Computed values

Crystal, Theory, Remark, Computed dielectric film band gap (Eg) [eV]
amorphous Ta0.9La0.1O1.75N0.44 on 4H-SiC, dielectric-dependent PBE0, a learned potential made the glass, 4.388
amorphous La0.9Ti0.1O1.55 on SiGe, dielectric-dependent PBE0, a learned potential made the glass; this method failed its lab check, 5.113
amorphous Ti0.6P0.4O2.2 deposited on GaN, dielectric-dependent PBE0, a learned potential made the glass, 5.918
amorphous SnO2 deposited on GaN, dielectric-dependent PBE0, a learned potential made the glass, 2.888
amorphous Ti0.7Ba0.3O1.46N0.16 deposited on GaN, dielectric-dependent PBE0, a learned potential made the glass, 4.652
amorphous Al0.8Ge0.2O1.6 deposited on 4H-SiC, dielectric-dependent PBE0, a learned potential made the glass, 6.795
amorphous Ca0.9Sc0.1O1.05 on Ge, dielectric-dependent PBE0, a learned potential made the glass; this method failed its lab check, 4.971